First-principles data

With r2SCAN+SOC, we obtain for electrons as charge carriers in Sb2S3 in C2/m, #12 a Seebeck coefficient at 300 K and a carrier concentration of 1e+18 cm⁻³ of -383 uV/K, a Seebeck coefficient at 300 K and a carrier concentration of 1e+19 cm⁻³ of -212 uV/K, a Seebeck coefficient at 300 K and a carrier concentration of 1e+20 cm⁻³ of -101 uV/K and a Seebeck coefficient at 300 K and a carrier concentration of 1e+21 cm⁻³ of -23 uV/K.
With HSE06+SOC, we obtain for holes in the valence band of MgCuAs in P4/nmm, #129 a Seebeck coefficient at 300 K and a carrier concentration of 1e+18 cm⁻³ of 345 uV/K, a Seebeck coefficient at 300 K and a carrier concentration of 1e+19 cm⁻³ of 236 uV/K, a Seebeck coefficient at 300 K and a carrier concentration of 1e+20 cm⁻³ of 96 uV/K and a Seebeck coefficient at 300 K and a carrier concentration of 1e+21 cm⁻³ of 22 uV/K.
With HSE06+SOC, we obtain for holes in Ca4Mg[B4O6(OH)6](CO3)2 in C2/m (remark: The holes are so heavy that they may hop rather than move in bands, which the calculation assumes) a Seebeck coefficient at 300 K and a carrier concentration of 1e+18 cm⁻³ of 709 uV/K, a Seebeck coefficient at 300 K and a carrier concentration of 1e+19 cm⁻³ of 511 uV/K, a Seebeck coefficient at 300 K and a carrier concentration of 1e+20 cm⁻³ of 312 uV/K and a Seebeck coefficient at 300 K and a carrier concentration of 1e+21 cm⁻³ of 116 uV/K.
Calculations on holes in the valence band of KBe2B3O7 in C2/c, #15 with HSE06+SOC yield a Seebeck coefficient at 300 K and a carrier concentration of 1e+18 cm⁻³ of 715 uV/K, a Seebeck coefficient at 300 K and a carrier concentration of 1e+19 cm⁻³ of 517 uV/K, a Seebeck coefficient at 300 K and a carrier concentration of 1e+20 cm⁻³ of 321 uV/K and a Seebeck coefficient at 300 K and a carrier concentration of 1e+21 cm⁻³ of 141 uV/K.
With r2SCAN+SOC, we obtain for holes in Li3N in P6/mmm a Seebeck coefficient at 300 K and a carrier concentration of 1e+18 cm⁻³ of 628 uV/K, a Seebeck coefficient at 300 K and a carrier concentration of 1e+19 cm⁻³ of 431 uV/K, a Seebeck coefficient at 300 K and a carrier concentration of 1e+20 cm⁻³ of 239 uV/K and a Seebeck coefficient at 300 K and a carrier concentration of 1e+21 cm⁻³ of 88 uV/K.
With r2SCAN+SOC, we obtain for electrons as charge carriers in C12H21N2NaS in P-1, #2 (remark: The electrons are so heavy that they may hop rather than move in bands, which the calculation assumes) a Seebeck coefficient at 300 K and a carrier concentration of 1e+18 cm⁻³ of -698 uV/K, a Seebeck coefficient at 300 K and a carrier concentration of 1e+19 cm⁻³ of -500 uV/K, a Seebeck coefficient at 300 K and a carrier concentration of 1e+20 cm⁻³ of -300 uV/K and a Seebeck coefficient at 300 K and a carrier concentration of 1e+21 cm⁻³ of -84 uV/K.
Calculations on holes in HgGeSe in P3m1 with HSE06+SOC yield a Seebeck coefficient at 300 K and a carrier concentration of 1e+18 cm⁻³ of 331 uV/K, a Seebeck coefficient at 300 K and a carrier concentration of 1e+19 cm⁻³ of 245 uV/K, a Seebeck coefficient at 300 K and a carrier concentration of 1e+20 cm⁻³ of 88 uV/K and a Seebeck coefficient at 300 K and a carrier concentration of 1e+21 cm⁻³ of 19 uV/K.
With r2SCAN+SOC, we obtain for holes in the valence band of Ag2SiS3 in Cmc21, #36 a Seebeck coefficient at 300 K and a carrier concentration of 1e+18 cm⁻³ of 554 uV/K, a Seebeck coefficient at 300 K and a carrier concentration of 1e+19 cm⁻³ of 356 uV/K, a Seebeck coefficient at 300 K and a carrier concentration of 1e+20 cm⁻³ of 165 uV/K and a Seebeck coefficient at 300 K and a carrier concentration of 1e+21 cm⁻³ of 43 uV/K.
With HSE06+SOC, we obtain for holes in the valence band of RhAsSe in P213, #198 a Seebeck coefficient at 300 K and a carrier concentration of 1e+18 cm⁻³ of 569 uV/K, a Seebeck coefficient at 300 K and a carrier concentration of 1e+19 cm⁻³ of 372 uV/K, a Seebeck coefficient at 300 K and a carrier concentration of 1e+20 cm⁻³ of 187 uV/K and a Seebeck coefficient at 300 K and a carrier concentration of 1e+21 cm⁻³ of 52 uV/K.
With HSE06+SOC, we obtain for holes in the valence band of orthorhombic CuS in Cmcm, #63 a Seebeck coefficient at 300 K and a carrier concentration of 1e+18 cm⁻³ of 5 uV/K, a Seebeck coefficient at 300 K and a carrier concentration of 1e+19 cm⁻³ of 5 uV/K, a Seebeck coefficient at 300 K and a carrier concentration of 1e+20 cm⁻³ of 5 uV/K and a Seebeck coefficient at 300 K and a carrier concentration of 1e+21 cm⁻³ of 3 uV/K.
Calculations on electrons in CuBSeS in I212121 with r2SCAN+SOC yield a Seebeck coefficient at 300 K and a carrier concentration of 1e+18 cm⁻³ of -481 uV/K, a Seebeck coefficient at 300 K and a carrier concentration of 1e+19 cm⁻³ of -286 uV/K, a Seebeck coefficient at 300 K and a carrier concentration of 1e+20 cm⁻³ of -116 uV/K and a Seebeck coefficient at 300 K and a carrier concentration of 1e+21 cm⁻³ of -30 uV/K.
Calculations on holes in the valence band of RbPbPS4 in P212121, #19 with HSE06+SOC yield a Seebeck coefficient at 300 K and a carrier concentration of 1e+18 cm⁻³ of 699 uV/K, a Seebeck coefficient at 300 K and a carrier concentration of 1e+19 cm⁻³ of 501 uV/K, a Seebeck coefficient at 300 K and a carrier concentration of 1e+20 cm⁻³ of 303 uV/K and a Seebeck coefficient at 300 K and a carrier concentration of 1e+21 cm⁻³ of 109 uV/K.
Calculations on electrons as charge carriers in ThPtSn in F-43m, #216 with HSE06+SOC yield a Seebeck coefficient at 300 K and a carrier concentration of 1e+18 cm⁻³ of -565 uV/K, a Seebeck coefficient at 300 K and a carrier concentration of 1e+19 cm⁻³ of -368 uV/K, a Seebeck coefficient at 300 K and a carrier concentration of 1e+20 cm⁻³ of -184 uV/K and a Seebeck coefficient at 300 K and a carrier concentration of 1e+21 cm⁻³ of -55 uV/K.
With r2SCAN+SOC, we obtain for holes in the valence band of Rb2Au3Tl in Pmma, #51 (remark: The undoped crystal's own electrons and holes change the coefficient by 10 μV/K or more up to 10²⁰ per cm³ at 300 K, up to 10²⁰ at 600 K and up to 10²¹ at 900 K, and the second set's often at heavier doping and lower temperature too. Those values, of which some even have their sign reversed, hang on the overlap, and on giving electrons and holes the same relaxation time. r2SCAN can close a real gap. HSE06 gives these bands no gap) a Seebeck coefficient at 300 K and a carrier concentration of 1e+18 cm⁻³ of 0 uV/K, a Seebeck coefficient at 300 K and a carrier concentration of 1e+19 cm⁻³ of 0 uV/K, a Seebeck coefficient at 300 K and a carrier concentration of 1e+20 cm⁻³ of 2 uV/K and a Seebeck coefficient at 300 K and a carrier concentration of 1e+21 cm⁻³ of 11 uV/K.
With r2SCAN+SOC, we obtain for holes in the valence band of ordered Ba0.875Sr0.125TiO3 in I4mm, #107 a Seebeck coefficient at 300 K and a carrier concentration of 1e+18 cm⁻³ of 639 uV/K, a Seebeck coefficient at 300 K and a carrier concentration of 1e+19 cm⁻³ of 441 uV/K, a Seebeck coefficient at 300 K and a carrier concentration of 1e+20 cm⁻³ of 247 uV/K and a Seebeck coefficient at 300 K and a carrier concentration of 1e+21 cm⁻³ of 78 uV/K.
Calculations on electrons as charge carriers in LaCuSn in P63/mmc, #194 with HSE06+SOC yield a Seebeck coefficient at 300 K and a carrier concentration of 1e+18 cm⁻³ of -11 uV/K, a Seebeck coefficient at 300 K and a carrier concentration of 1e+19 cm⁻³ of -11 uV/K and a Seebeck coefficient at 300 K and a carrier concentration of 1e+20 cm⁻³ of -11 uV/K.